We ran r2SCAN meta-GGA on TaReGe [Ima2] and found that its cell volume (Z = 12) is 560.9 Å³.
When FeRh₃AlGa [I4/mmm] is calculated with DFT-LDA, the cell volume (24 atoms) is 308.3 Å³.
We ran r2SCAN meta-GGA on Ag₃TaTe₄ [P-43m] and found that its cell volume is 268.0 Å³ and its number of formula units Z is 1.
We ran r2SCAN meta-GGA on Rb₂(AsF₆)F₂ [C2/m] and found that its cell volume (22 atoms) is 423.3 Å³.